r²SCAN+U run on FrMo2O6 (Fd-3m) finished: states at Fermi level with spin-orbit coupling = 0.09 per eV per atom
r2SCAN run on TiNiIrGa (I-4m2) finished: states at Fermi level with spin-orbit coupling = 0.20 per eV per atom
r²SCAN+rVV10 run on Sr3Th2PaP6 (C2/m) finished: states at Fermi level with spin-orbit coupling = 0.46 per eV per atom
r2SCAN run on SrPtGe2 (R-3m) finished: states at Fermi level with spin-orbit coupling = 0.30 per eV per atom
r2SCAN run on Pt5CdAs (P4/mmm) finished: states at Fermi level with spin-orbit coupling = 0.43 per eV per atom
r²SCAN+rVV10 run on La4PtTe3 (Cmmm) finished: states at Fermi level with spin-orbit coupling = 0.66 per eV per atom
r2SCAN run on Zr4CSb2P (P-3m1) finished: states at Fermi level with spin-orbit coupling = 0.54 per eV per atom
r²SCAN+rVV10 run on Ba3Au3P2 (Cmcm) finished: states at Fermi level with spin-orbit coupling = 0.28 per eV per atom
r2SCAN run on HfIr2Si2 (P4/nmm) finished: states at Fermi level with spin-orbit coupling = 0.45 per eV per atom, cohesive energy with spin-orbit coupling = 6.53 eV/atom
r2SCAN run on IrPt2Zn4 (Cmmm) finished: states at Fermi level with spin-orbit coupling = 0.28 per eV per atom, cohesive energy with spin-orbit coupling = 3.60 eV/atom
r2SCAN run on ordered TaW0.25Mo0.75 (Pmmm) finished: states at Fermi level with spin-orbit coupling = 0.67 per eV per atom
r2SCAN run on RhIr2 (P4/mmm) finished: states at Fermi level with spin-orbit coupling = 0.97 per eV per atom, cohesive energy with spin-orbit coupling = 6.03 eV/atom
r2SCAN run on Y2NbIr3 (P6_3/mmc) finished: states at Fermi level with spin-orbit coupling = 0.69 per eV per atom, cohesive energy with spin-orbit coupling = 6.48 eV/atom
r2SCAN run on Hf2Cr2C3 (C2/m) finished: states at Fermi level with spin-orbit coupling = 0.35 per eV per atom, cohesive energy with spin-orbit coupling = 6.55 eV/atom
r2SCAN run on Li2LaTa2O7 (I4/mmm) finished: states at Fermi level with spin-orbit coupling = 0.11 per eV per atom, cohesive energy with spin-orbit coupling = 6.53 eV/atom
r2SCAN run on Mg3Pd12Te (P4/mmm) finished: states at Fermi level with spin-orbit coupling = 0.90 per eV per atom